First-principles data

Compound & Space group & Case & Theory & Result \\
\hline
BaCu4As2 & Cmmm, no. 65 & under 20 GPa & PET-OMAD-S (machine-learned potential) & wavenumber of the lowest-lying optical phonon at the Brillouin zone centre (negative if imaginary) 45.84 cm^-1 \\
Ta3Ni & P4/mmm, no. 123 & - & EAM (force field) & wavenumber of the lowest-lying optical phonon at the Brillouin zone centre (negative if imaginary) 98.90 cm^-1 \\
Sr2IrGaN & P4/mmm, no. 123 & - & SevenNet-l3i5 (machine-learned potential) & wavenumber of the lowest-lying optical phonon at the Brillouin zone centre (negative if imaginary) 42.53 cm^-1 \\
CrRh2 & Immm, no. 71 & with the lattice vectors of MoRh2 & MACE-MPA-0 (machine-learned potential) & wavenumber of the lowest-lying optical phonon at the Brillouin zone centre (negative if imaginary) 83.10 cm^-1 \\
PtSeSO8 & Cm & -1.6% biaxial strain in the (010) plane & r²SCAN+D3(BJ) & wavenumber of the lowest-lying optical phonon at the Brillouin zone centre (negative if imaginary) 66.25 cm^-1 \\
Ti4LiCu & Cmmm & - & GGA-PBEsol & wavenumber of the lowest-lying optical phonon at the Brillouin zone centre (negative if imaginary) 132.0 cm^-1 \\
CaPdAg4 & F-43m, no. 216 & under biaxial strain of +1% in the (111) plane, other dimensions fixed & GGA-PBEsol & wavenumber of the lowest-lying optical phonon at the Brillouin zone centre (negative if imaginary) 34.70 cm^-1 \\
BaCuAlSi2 & I-4m2 & +0.8% uniaxial strain along [001] & GGA-PBEsol & wavenumber of the lowest-lying optical phonon at the Brillouin zone centre (negative if imaginary) 40.79 cm^-1 \\
AuInSb2 & Pmm2 & - & GGA-PBEsol & wavenumber of the lowest-lying optical phonon at the Brillouin zone centre (negative if imaginary) -62.23 cm^-1 \\
ordered PtS1.5Te0.5 & P3m1, no. 156 & (0001) in-plane biaxial strain of +3% & r²SCAN+D3(BJ) & wavenumber of the lowest-lying optical phonon at the Brillouin zone centre (negative if imaginary) 39.77 cm^-1 \\
BaPdPbSi2 & I4mm, no. 107 & with the lattice vectors of BaPdGeSi2 & r²SCAN & wavenumber of the lowest-lying optical phonon at the Brillouin zone centre (negative if imaginary) 61.29 cm^-1 \\
W2RhNi & Pmm2, no. 25 & - & GGA-PBEsol & wavenumber of the lowest-lying optical phonon at the Brillouin zone centre (negative if imaginary) 85.62 cm^-1; λ 0.340; electronic mean free path at T = 300 K 6.729 nm \\
ordered In0.25Al0.75As & P3m1, no. 156 & - & PBEsol+SOC & wavenumber of the lowest-lying optical phonon at the Brillouin zone centre (negative if imaginary) 42.06 cm^-1 \\
NbAl & Cmcm & - & HSEsol & wavenumber of the lowest-lying optical phonon at the Brillouin zone centre (negative if imaginary) 123.4 cm^-1 \\
Ge3Si2 & R-3m & - & r²SCAN & wavenumber of the lowest-lying optical phonon at the Brillouin zone centre (negative if imaginary) 55.80 cm^-1 \\
PdInNiSn2 & P3m1 & - & GGA-PBEsol & wavenumber of the lowest-lying optical phonon at the Brillouin zone centre (negative if imaginary) 64.04 cm^-1 \\
ScZr4Tl & Cmmm, no. 65 & - & r²SCAN & wavenumber of the lowest-lying optical phonon at the Brillouin zone centre (negative if imaginary) 77.50 cm^-1 \\
orthorhombic Cu3AsS4 & - & - & r²SCAN & wavenumber of the lowest-lying optical phonon at the Brillouin zone centre (negative if imaginary) 62.73 cm^-1 \\
HfZrTiS6 & P312, no. 149 & with the lattice vectors of HfZrTiSe6 & optB88-vdW & wavenumber of the lowest-lying optical phonon at the Brillouin zone centre (negative if imaginary) -48.11 cm^-1 \\
Y3PdAg2 & P-3m1, no. 164 & with the lattice vectors of Y3PdZn2 & GGA-PBEsol & wavenumber of the lowest-lying optical phonon at the Brillouin zone centre (negative if imaginary) 46.60 cm^-1 \\
ordered Hg0.25Cd0.75S0.25Te0.75 & R3m, no. 160 & - & Stillinger-Weber (force field) & wavenumber of the lowest-lying optical phonon at the Brillouin zone centre (negative if imaginary) 33.89 cm^-1 \\
HfTa2Pt2S10 & C2/m, no. 12 & (100) in-plane biaxial strain of +1.5% & rVV10 & wavenumber of the lowest-lying optical phonon at the Brillouin zone centre (negative if imaginary) 41.80 cm^-1 \\
Ti4Pt4In2BiSb & I-4, no. 82 & [110] axis strained by +4.5%, remaining dimensions unchanged & r²SCAN & wavenumber of the lowest-lying optical phonon at the Brillouin zone centre (negative if imaginary) 65.57 cm^-1 \\
Zn3PdGa2Al3 & P-62m, no. 189 & - & HSE & wavenumber of the lowest-lying optical phonon at the Brillouin zone centre (negative if imaginary) 57.63 cm^-1 \\
Y2VIr3 & R-3m, no. 166 & - & PET-OMat-S (machine-learned potential) & wavenumber of the lowest-lying optical phonon at the Brillouin zone centre (negative if imaginary) 77.45 cm^-1 \\
TiRhAl5 & P4/mmm, no. 123 & - & r²SCAN & wavenumber of the lowest-lying optical phonon at the Brillouin zone centre (negative if imaginary) 169.0 cm^-1 \\
BaSrPtI & P21/m & - & HSEsol & wavenumber of the lowest-lying optical phonon at the Brillouin zone centre (negative if imaginary) 44.91 cm^-1 \\
GeSi4 & I-4m2 & at 1 GPa & HSE & wavenumber of the lowest-lying optical phonon at the Brillouin zone centre (negative if imaginary) 88.92 cm^-1 \\
Sr2BiSbO6 & R-3, no. 148 & under 8 GPa & GGA-PBEsol & wavenumber of the lowest-lying optical phonon at the Brillouin zone centre (negative if imaginary) 68.14 cm^-1; ⟨ε∞⟩ 5.052; static refractive index n(0) averaged over directions 2.248; birefringence Δn (ne − no) -0.106 \\
lithium tetraiodoaluminate & I-4, no. 82 & under biaxial strain of -1.5% in the (100) plane, other dimensions fixed & PET-MAD-S 1.6 (machine-learned potential) & wavenumber of the lowest-lying optical phonon at the Brillouin zone centre (negative if imaginary) 35.96 cm^-1 \\
CsAgOsO4 & I-4, no. 82 & - & MACE-MPA-0 (machine-learned potential) & wavenumber of the lowest-lying optical phonon at the Brillouin zone centre (negative if imaginary) 43.60 cm^-1 \\
Ba2IrO4 & I4/mmm, no. 139 & [110] axis strained by -1.5%, remaining dimensions unchanged & GGA-PBEsol & wavenumber of the lowest-lying optical phonon at the Brillouin zone centre (negative if imaginary) 94.71 cm^-1 \\